1. RuAsTe in P21/c, no. 14: r2SCAN electric field gradient (EFG) Vzz at ruthenium nuclei 5.28 ×10²¹ V/m², η of the EFG at Ru 0.84, magnitude of the Ru quadrupole coupling constant 58.8 MHz, max. NQR freq. (Ru) 16.0 MHz, electric field gradient (EFG) Vzz at arsenic nuclei -19.9 ×10²¹ V/m², η of the EFG at As 0.77
2. Y5In2As in I4/mcm: r2SCAN R at λ = 450 nm 44 %, R at λ = 550 nm 46 %, R at λ = 633 nm 53 %, R at λ = 650 nm 54 %
3. NbZrP in Pnma, no. 62: r2SCAN ΔSC 0.030 meV, London penetration length 71 nm, superconducting coherence length 2000 nm, Sommerfeld constant γ including the electron-phonon factor (1 + λ) 4.3 mJ/(K² mol of formula units), total density of states at EF (spin up + spin down) 0.45 per eV per atom, unscreened plasma energy ħω_pl 3.3 eV
4. CrSe2 in P63/mmc, no. 194: r²SCAN+rVV10 average Bader volume per Cr atom 10.1 Å^3, average Bader volume per Se atom 25.4 Å^3
5. antifluorite K2O, at T = 300 K: r2SCAN frequency below which phonons contribute 50% of κL in 100 nm grains 83 cm⁻¹, frequency below which phonons contribute 90% of κL in 100 nm grains 162 cm⁻¹
6. Y2K5Si4O13F in P21/m, no. 11, Cl atom occupying an O lattice site, Wyckoff 2e, x = 0.72, y = 0.25, z = 0.49: r²SCAN with HSE06 band edges charge-state transition level (+/-) referenced to the VBM 4.72 eV, charge-state transition level (+/-) under the CBM 1.45 eV
7. Ni2CuAl3 in Cmmm, at 20 GPa: HSE06 minimum optical phonon frequency ω_min at the Γ point (imaginary modes negative) 97.59 cm⁻¹
8. In3Rh in P42/mnm, no. 136, electrons: HSE06 + SOC Seebeck coefficient α for a doping density of 1e+18/cm³ at 900 K -10 μV/K, Seebeck coefficient α for a doping density of 1e+19/cm³ at 900 K -10 μV/K, Seebeck coefficient α for a doping density of 1e+20/cm³ at 900 K -10 μV/K, Seebeck coefficient α for a doping density of 1e+21/cm³ at 900 K -13 μV/K